Simulation summary

AuBaHoTe₃ in Cmcm by r2SCAN+rVV10 => minimum gold–tellurium bond distance d_min 2.75 angstrom, minimum holmium–tellurium bond distance d_min 3.07 angstrom, minimum barium–tellurium bond distance d_min 3.48 angstrom
LaMn2Si3 in Cmcm by r²SCAN => minimum manganese–silicon bond distance d_min 2.39 angstrom, minimum lanthanum–silicon bond distance d_min 3.14 angstrom
C₉H₁₀CoO₉ in P1̄ by r2SCAN+U+rVV10 => minimum hydrogen–oxygen bond distance d_min 0.98 angstrom, minimum hydrogen–carbon bond distance d_min 1.08 angstrom, minimum carbon–oxygen bond distance d_min 1.22 angstrom, dNN(C–C) 1.39 angstrom, minimum cobalt–oxygen bond distance d_min 2.05 angstrom
AsClRb₄ in I4₁/amd by r2SCAN+rVV10 => minimum rubidium–arsenic bond distance d_min 3.45 angstrom, minimum rubidium–chlorine bond distance d_min 3.49 angstrom
Cl₆CoCsMn in C2 by r2SCAN+U+rVV10 => minimum manganese–chlorine bond distance d_min 2.28 angstrom, minimum cobalt–chlorine bond distance d_min 2.38 angstrom, minimum cesium–chlorine bond distance d_min 3.41 angstrom
Rb2W2O7 in P21/c by r²SCAN => minimum tungsten–oxygen bond distance d_min 1.77 angstrom, minimum rubidium–oxygen bond distance d_min 2.79 angstrom
MnTe₆V₂ in C2/m by r2SCAN+rVV10 => minimum vanadium–tellurium bond distance d_min 2.66 angstrom, minimum manganese–tellurium bond distance d_min 2.68 angstrom
H₂HoI₄La in P6̄m2 by r2SCAN+rVV10 => minimum holmium–hydrogen bond distance d_min 2.36 angstrom, minimum lanthanum–hydrogen bond distance d_min 2.36 angstrom, minimum holmium–iodine bond distance d_min 3.13 angstrom, minimum lanthanum–iodine bond distance d_min 3.25 angstrom
Ba₈Pd₂Pt₃ in C2/m by r²SCAN => minimum barium–platinum bond distance d_min 3.05 angstrom, minimum barium–palladium bond distance d_min 3.19 angstrom
BaO₈Se₂Sr in R3̄ by r²SCAN => minimum selenium–oxygen bond distance d_min 1.65 angstrom, minimum strontium–oxygen bond distance d_min 2.55 angstrom, minimum barium–oxygen bond distance d_min 2.92 angstrom
CNa₄O₄ in P1 by r²SCAN => minimum carbon–oxygen bond distance d_min 1.29 angstrom, minimum sodium–oxygen bond distance d_min 2.18 angstrom
LiTl2US4 in P2/m by r²SCAN => minimum uranium–sulfur bond distance d_min 2.52 angstrom, minimum lithium–sulfur bond distance d_min 2.64 angstrom, minimum thallium–sulfur bond distance d_min 3.16 angstrom